First-principles data

At the r2SCAN+rVV10 level, orthorhombic PdTe4 in Pmna shows a states at Fermi level with spin-orbit coupling of 0.38 per eV per atom. At the HSE level, CsNaHfS3 in Cmcm shows a theoretical least direct gap of 2.98 eV, a theoretical band gap with spin-orbit coupling of 2.93 eV and a theoretical least direct gap with spin-orbit coupling of 2.98 eV. According to r²SCAN, TlErF4 in Cmcm has an electrons per atom (filled shells, Tl 6s) of 1.9, a band centre from the valence band top (filled shells, Tl 6s) of -1.64 eV, an electrons per atom (filled shells, Tl 6p) of 0.3, a band centre from the valence band top (filled shells, Tl 6p) of -2.46 eV, an electrons per atom (filled shells, Er 5d) of 1.0 and a band centre from the valence band top (filled shells, Er 5d) of -3.52 eV. According to SevenNet-0 (machine-learned potential), rhombohedral CdB2GeO6 in R-3 has a volume of 10.1 Å³/atom. According to r2SCAN+DMFT at 600 K with a fixed double counting, paramagnetic, tetragonal CoPd14Tl5BH4 in P4/m (double counting: fixed, bands: r2scan, kelvin: 600) has a paramagnet's gap by DMFT of 0.0 eV, a mass enhancement by DMFT of 1.15, an electronic heat capacity coefficient γ by DMFT, per formula unit of 9.6 mJ/(mol K²), a paramagnet's largest lasting local moment along one axis by DMFT of 0.33 μB and a largest instantaneous local moment along one axis by DMFT of 1.45 μB. According to r²SCAN, the (010) face of triclinic Na4SnO4 in P-1 (outermost layer O, subsurface O and 2 Na) has a filled surface states above valence top of 0.84 eV and a tensile surface stress averaged over directions of -0.4 N/m. At the GGA-PBEsol level, the (112) face of tetragonal ZrPt5Al in P4/mmm shows a work function of 5.14 eV. According to r2SCAN+D3(BJ)-ATM, cubic double perovskite Sr2AlNbO6 (under uniaxial strain of +0.8% in the [110] direction) has a volume of 11.8 Å³/atom. At the HSE level, F on O's site in cotunnite HfO2 in Pnma (site 4c at 0.48 0.25 0.84) shows a transition level above valence band (+1/0) of 4.96 eV and a transition level below conduction band (+1/0) of 0.02 eV. At the r2SCAN+rVV10 level, C16H8F6O2 in P21/c shows an energy above hull of 293 meV/atom, a cohesive energy of 5.29 eV/atom and a density of 1.78 g/cm³. According to r²SCAN, trigonal MnFeSc2O6 in P31m has a formation energy of -2.87 eV/atom. According to r2SCAN+rVV10, Ge31Sb11Te58 glass (remark: a learned potential made the glass) has a density of 5.65 g/cm³. At the r2SCAN+rVV10 level, Bi3MnSe6 in P21/m shows an electrons per atom (filled shells, Bi 6s) of 1.9, a band centre from the Fermi level (filled shells, Bi 6s) of -10.78 eV, an electrons per atom (filled shells, Bi 6p) of 2.3, an electrons per atom (filled shells, Mn 3d) of 5.3, a band centre from the Fermi level (filled shells, Mn 3d) of -3.41 eV and an electrons per atom (filled shells, Se 4p) of 4.6. At the DFT-LDA level, Y2MnCo2 in Immm shows a magnetic moment of 0.49 μB/atom. At the r2SCAN+rVV10 with HSE06 band edges level, chromium(110) bonded to quartz-structured silica(0001) shows an electron barrier of 2.39 eV. In experiments on Cr on SiO2 (amorphous), the Schottky barrier for electrons is 3.6 eV (film, 300 K, photoelectric threshold, metal into oxide, internal photoemission). At the r²SCAN level, orthorhombic NiTeS in Pmn21 shows a sizes of spin moments (with spin-orbit coupling, Ni) of 1.07 μB.